KMgI3 (space group Pnma) by r2SCAN+rVV10 → total magnetic moment 0.00 μB per formula unit
MnGe₄SSe₄ (space group R3m) by DFT-LDA (remark: not the ground state) → magnetic moment 4.99 μB/formula unit
Ir₂CoTi (space group P4/mmm) by r2SCAN meta-GGA → magnetic moment 0.00 μB per formula unit
GeV2O6 (space group P-1) by r2SCAN+U → total spin moment 2.00 μB per formula unit